Calculated properties

When aluminum niobate (AlNbO₄) (F-43m) is calculated with r2SCAN, the cell volume V (Z = 4) is 565.9 Å³.
We ran vdW-DF-cx on CGa₂Y₄ (I4/mmm) and found that its cell volume V is 329.4 Å³, its number of formula units Z is 2 and its volume per atom is 23.53 Å³.
When B₂₄Ca₁₂HfO₇₂Ti₁₁ (P-1) is calculated with r2SCAN, the cell volume V (Z = 1) is 1260 Å³.
When RbTiBr3 (P63/mmc) is calculated with SevenNet-0 (machine-learned potential), the cell volume V is 309.1 Å³, the number of formula units Z is 2 and the volume per atom is 30.91 Å³.
When tantalum tetrachloride (TaCl₄) (C2/m) is calculated with LDA, the cell volume V (20 atoms) is 446.3 Å³.
When As₂BaCuFe (F222) is calculated with PBE, the cell volume V (20 atoms) is 429.5 Å³.
When AlMg₂Pd₅ (Pbam) is calculated with EAM (force field) (remark: doubtful: it relaxed to a cell whose proportions differ from the given one's by over 8%), the cell volume V is 260.8 Å³ and the number of atoms in the cell is 16.
We ran HSE06 on CrSi₂Ti₂ (P4/mbm) and found that its cell volume V is 138.3 Å³ and its number of atoms in the cell is 10.
When Mg₆S₅Se (Pm) is calculated with r2SCAN, the cell volume V is 277.8 Å³ and the number of atoms in the cell is 12.
We ran r2SCAN on RbCu2Al3O6 (R-3m) and found that its cell volume V (hexagonal axes) is 384.5 Å³ and its number of atoms in the cell is 36.
We ran PBE on Au₂GaLi₄Pb (R3m) and found that its cell volume V (hexagonal axes) is 409.3 Å³ and its number of atoms in the cell is 24.
We ran BEEF-vdW on Cu₂Nb (I4/mmm) and found that its cell volume V (6 atoms) is 85.78 Å³.
We ran AM05 on Cd₃MnSe₄ (R3m) (remark: not the ground state) and found that its cell volume V (hexagonal axes, 24 atoms) is 662.2 Å³.
When α-carbon monoxide is calculated with PET-OMat-S+D3(BJ) (machine-learned potential), the cell volume V (Z = 4) is 168.1 Å³.
We ran r2SCAN+rVV10 on BeN₄Si₂Zn (Pc) and found that its cell volume V is 148.0 Å³ and its number of formula units Z is 2.
When Ni₂Sn (P4/nmm) is calculated with r2SCAN, the cell volume V (6 atoms) is 84.75 Å³.